Simulation summary

Crystal; Space group; Method; Electronic density of states near the Fermi level (within about 0.4 eV) [states/eV per atom]
Y6HgIn5; Cmmm; r²SCAN; 0.548